Ca₂IrCuN (#123), neutral V(Cu), 30-atom supercell; r2SCAN+SOC; DOS within ~0.4 eV of E_F 0.366 states/eV per atom